CS₂Sc₄Se (I4/mmm) by PET-OMat-S (machine-learned potential) -> formation energy from the elements -1.49 eV/atom
Co₃O₈Te (P1) by r2SCAN+U -> m_e* (DOS) 3.8 m₀, effective density of states at the conduction band edge at 300 K 1.9e+20 cm^-3, energy of the next same-spin conduction band above the lowest conduction band 1.16 eV, separation between E_c↑ and E_c↓ 1.09 eV, hole effective mass m_p* 5.5 m₀, density-of-states mass m_d* for holes 7.5 m₀
Bi₂KNaO₁₂Ti₄ (Amm2) by DFT-HSE06 -> calculated VBM–CBM gap 4.36 eV
SmSF(001) on top of barium stannate (100) by r2SCAN+rVV10 with HSE06 band edges (remark: 4f levels left out) -> valence band offset ΔE_v (positive if lower in BaSnO₃) 0.462 eV, conduction band offset ΔE_c (positive if lower in BaSnO₃) -0.0844 eV
AlFe₃Ga (R3̄m) by DFT-r2SCAN -> reflectance at 450 nm 55 %, reflectance at 550 nm 59 %, reflectance at 633 nm 61 %, reflectance at 650 nm 60 %
C₁₅H₁₃ClNO₂PSe (P1̄) by r2SCAN with spin–orbit coupling -> valence-band spin splitting 0.00 meV, coefficient α of the SOC-induced valence-band spin splitting 0.00 eV Å, spin-splitting energy ΔE (CB) 0.00 meV, spin-splitting strength α in the conduction band 0.00 eV Å
titanium silicon carbide (101̄2) on a lead selenide (100) substrate by r2SCAN+rVV10 -> minimum distance across the interface d_min 2.42 angstrom
Ga₁₆Hf₆Ni₇ (Fm3̄m) by DFT-r2SCAN -> reflectance at 450 nm 55 %, reflectance at 550 nm 55 %, reflectance at 633 nm 56 %, reflectance at 650 nm 56 %
K2ThSnSe3S (Pm) by DFT-PBEsol -> hole conductivity effective mass (directional harmonic mean) 0.545 m₀, G_VRH 20.50 GPa, isotropic Young's modulus in the Voigt–Reuss–Hill (VRH) scheme 51.66 GPa, max. Γ phonon freq. (computed cell) 230.0 cm-1, mixing enthalpy with respect to P2/m K₂ThSnSe₄ and P2/m K₂ThSnS₄ -3.701 meV atom⁻¹, polycrystalline Poisson's ratio ν (Hill average) 0.260
MgSnZn (F4̄3m) by AM05+SOC -> density of states within about 0.2 eV of the Fermi energy 0.234 states/eV per atom, mean Fermi velocity ⟨v_F⟩ 8.730 10⁵ m/s
MgRu₄Ta₃ (Pmmm) by DFT-r2SCAN -> C44 124 GPa, C55 116 GPa, C66 107 GPa
Al₂Mg₃Zn₄ (C2/m) by DFT-r2SCAN -> Zn 3d PDOS at E_F (states/eV/Zn atom) 0.010, Al 3p PDOS at E_F (states/eV/Al atom) 0.50
C₈H₆N₂O₂Se₄ (P1̄), same cell size and shape as C₈H₆N₂O₂S₄ by HSE06+D3(BJ) -> m_e* 0.57 m₀
Ti₅Te₄(100) on a LaCuO₂(112̄0) substrate by r2SCAN+rVV10 (remark: this method failed a lab check: work of separation) -> W_sep 0.58 J/m²
FeSe₂V (P4̄m2) by r2SCAN+rVV10 -> average Fe vibrational frequency ω_av 192 cm-1, average V vibrational frequency ω_av 236 cm-1, average Se vibrational frequency ω_av 152 cm-1
Mn₅PdPt₄ (P4/m) by DFT-r2SCAN -> maximum local magnetic moment 4.06 μ_B, magnetisation μ_0M 0.00 T, magnitude of the spin polarisation P at the Fermi energy 0.00 %, FM stabilisation energy against the most favourable competing order -182 meV per magnetic atom
CrNiO₇Se (P2₁) by r2SCAN+U -> incompressibility 35 GPa
Ca3SnF2 (Cmcm), -0.8% biaxial strain in the (001) plane by PET-MAD-S 1.6 (machine-learned potential) -> V/N 22.9 Å³ per atom
Co₆CuGa₅ (Immm) by DFT-r2SCAN -> Co 3d electron count per atom (filled states) 8.0, occupied Co 3d band center relative to the Fermi level -1.82 eV, Cu 3d electron count per atom (filled states) 9.7, occupied Cu 3d band center relative to the Fermi level -3.04 eV, Ga 4s electron count per atom (filled states) 1.1, occupied Ga 4s band center relative to the Fermi level -7.61 eV
Sr2ScAlS5 (Cmc21) by DFT-r2SCAN -> √⟨u²⟩ per Cartesian component for Sr at 298 K 0.106 angstrom, √⟨u²⟩ per Cartesian component for Sc at 298 K 0.091 angstrom, √⟨u²⟩ per Cartesian component for Al at 298 K 0.094 angstrom, √⟨u²⟩ per Cartesian component for S at 298 K 0.096 angstrom
Fe₃Ga₂Mn₃ (Pmmm) by DFT-r2SCAN -> formation energy from the elements -0.11 eV/atom
ordered In₀.₅Al₀.₅As (R3m), As vacancy (VAs), on the 3a site, fractional coordinates 0, 0, 0.62 by r2SCAN+rVV10 with HSE06 band edges -> zero-phonon line energy E_ZPL for capture of a hole by the defect with charge -1 0.77 eV, relaxation energy for hole capture in charge state -1 0.37 eV, mean phonon energy ħω for hole capture at q = -1 13 meV, lower-bound Huang-Rhys factor for capture of a hole by the defect with charge -1 29.7, classical energy barrier for hole capture by multiphonon emission at charge -1 0.11 eV, E_em (radiative h⁺ capture, initial charge -1) 0.40 eV
Xe (Im3̄m) by HSE06+BSE -> E_B of the lowest-lying direct exciton 1.547 eV, lowest bright exciton energy 5.832 eV, BSE refractive index at 589 nm 1.592; vs measured: Xe (solid, Fm-3m): exciton binding energy = 1 eV (Frenkel exciton, gap minus lowest exciton energy), refractive index = 1.443 (at 546.1 nm, solid at the triple point)
AcIPt, neutral I-on-Pt antisite defect (IPt) in a sheet, calculated in a cell of 24 atoms by DFT-PBEsol (remark: doubtful: the moment doesn't fit the electron count, so bands are partly filled on this k-mesh) -> calculated largest energy gap near the Fermi level 0.529 eV, calculated energy of the lowest unoccupied state relative to the highest occupied state 0.000 eV